Computed values

Calculations on ScMnP (P-62m) with DFT-r2SCAN yield a spectral reflectance R(λ) at 450 nm of 37 %, a spectral reflectance R(λ) at 550 nm of 51 %, a spectral reflectance R(λ) at 633 nm of 50 % and a spectral reflectance R(λ) at 650 nm of 50 %.
Calculations on Ge₄La₃Pd₂Rh₂ (Immm, orthorhombic) with DFT-r2SCAN yield a spectral reflectance R(λ) at 450 nm of 41 %, a spectral reflectance R(λ) at 550 nm of 40 %, a spectral reflectance R(λ) at 633 nm of 44 % and a spectral reflectance R(λ) at 650 nm of 46 %.
With DFT-r2SCAN, we obtain for Ga₂NTa₄ (Pbam, orthorhombic) a spectral reflectance R(λ) at 450 nm of 50 %, a spectral reflectance R(λ) at 550 nm of 50 %, a spectral reflectance R(λ) at 633 nm of 52 % and a spectral reflectance R(λ) at 650 nm of 52 %.
Calculations on Al₃Au₄GeLa₂ (P4̄m2, tetragonal) with DFT-r2SCAN yield a spectral reflectance R(λ) at 450 nm of 52 %, a spectral reflectance R(λ) at 550 nm of 57 %, a spectral reflectance R(λ) at 633 nm of 55 % and a spectral reflectance R(λ) at 650 nm of 53 %.
Calculations on Bi₂Pt₃Sb (Cmcm, orthorhombic) with DFT-r2SCAN yield a spectral reflectance R(λ) at 450 nm of 58 %, a spectral reflectance R(λ) at 550 nm of 68 %, a spectral reflectance R(λ) at 633 nm of 73 % and a spectral reflectance R(λ) at 650 nm of 74 %.
With DFT-r2SCAN, we obtain for Au₃InMg₅ (P6₃/mcm, hexagonal) a spectral reflectance R(λ) at 450 nm of 76 %, a spectral reflectance R(λ) at 550 nm of 81 %, a spectral reflectance R(λ) at 633 nm of 82 % and a spectral reflectance R(λ) at 650 nm of 82 %.
With DFT-r2SCAN, we obtain for Ni₄Sn₂Y₃ (C2/m, monoclinic) a spectral reflectance R(λ) at 450 nm of 45 %, a spectral reflectance R(λ) at 550 nm of 52 %, a spectral reflectance R(λ) at 633 nm of 55 % and a spectral reflectance R(λ) at 650 nm of 55 %.
With DFT-r2SCAN, we obtain for AgGaIn (F4̄3m, cubic) a spectral reflectance R(λ) at 450 nm of 86 %, a spectral reflectance R(λ) at 550 nm of 83 %, a spectral reflectance R(λ) at 633 nm of 82 % and a spectral reflectance R(λ) at 650 nm of 82 %.
Calculations on Ga₂Rh₄YZn (P4/mmm, tetragonal) with DFT-r2SCAN yield a spectral reflectance R(λ) at 450 nm of 45 %, a spectral reflectance R(λ) at 550 nm of 54 %, a spectral reflectance R(λ) at 633 nm of 49 % and a spectral reflectance R(λ) at 650 nm of 49 %.
With DFT-r2SCAN, we obtain for Co2Pd4As3 (Amm2) a spectral reflectance R(λ) at 450 nm of 52 %, a spectral reflectance R(λ) at 550 nm of 53 %, a spectral reflectance R(λ) at 633 nm of 53 % and a spectral reflectance R(λ) at 650 nm of 53 %.
Calculations on Ir₂LaNiSc₂Sn₃ (Amm2, orthorhombic) with DFT-r2SCAN yield a spectral reflectance R(λ) at 450 nm of 52 %, a spectral reflectance R(λ) at 550 nm of 51 %, a spectral reflectance R(λ) at 633 nm of 50 % and a spectral reflectance R(λ) at 650 nm of 51 %.
Calculations on C₃O₂Zr₈ (C2/m, monoclinic) with DFT-r2SCAN yield a spectral reflectance R(λ) at 450 nm of 40 %, a spectral reflectance R(λ) at 550 nm of 44 %, a spectral reflectance R(λ) at 633 nm of 46 % and a spectral reflectance R(λ) at 650 nm of 47 %.